La2Sb (I4/mmm, no. 139)
functional: DFT (PBEsol)
unit-cell volume: 376.5 Å³
number of atoms in the cell: 12
volume per atom: 31.38 Å³

Al (Fm-3m)
functional: DFT (PBEsol)
cell volume V (4 atoms): 64.92 Å³
volume per atom: 16.23 Å³

Ni3Pd (P-6m2, no. 187)
functional: DFT (PBE)
unit cell volume: 48.96 Å³
number of atoms in the cell: 4

Mo2CrB2 (P4/mbm, no. 127)
functional: DFT (PBEsol)
cell volume V (10 atoms): 103.5 Å³

Co4NiPt (P-6, no. 174)
functional: DFT (PBE)
unit cell volume (6 atoms): 70.74 Å³
volume per atom: 11.79 Å³

In4PAs3 (Pmm2, no. 25)
functional: PET-MAD-S 1.6 (machine-learned potential)
conventional cell volume: 221.8 Å³
number of formula units Z: 1

Zn5HgTe6 (P3m1, no. 156)
functional: Stillinger-Weber (force field)
unit-cell volume: 350.5 Å³
number of formula units Z: 1
volume per atom: 29.21 Å³

Y3AsSe2 (P-3m1, no. 164)
functional: r2SCAN meta-GGA
cell volume V: 145.1 Å³
number of atoms in the cell: 6
volume per atom: 24.19 Å³

Mn7PdN2 (P4/mmm, no. 123)
functional: r2SCAN meta-GGA
conventional cell volume: 126.3 Å³
number of formula units Z: 1
volume per atom: 12.63 Å³

Y6Co2Ru (Immm, no. 71)
functional: r2SCAN meta-GGA
cell volume: 853.2 Å³
number of atoms in the cell: 36

alpha-MoSi2 (I4/mmm, no. 139)
functional: LAK
unit-cell volume (6 atoms): 81.12 Å³

TmYFe4Ge4 (P4/mmm)
functional: DFT (PBE)
cell volume V (Z = 1): 159.7 Å³

FePdB2 (Pmn21)
functional: DFT (PBE)
cell volume: 72.91 Å³
number of atoms in the cell: 8

In2Se3 (Cm)
functional: r²SCAN+rVV10
unit cell volume (50 atoms): 1372 Å³

MnFePd14 (P4/mmm, no. 123)
functional: r2SCAN meta-GGA
unit-cell volume (Z = 1): 236.5 Å³

wurtzite CdS (P63mc)
functional: revPBE+D3(BJ)
conventional cell volume (Z = 2): 100.2 Å³
volume per atom: 25.04 Å³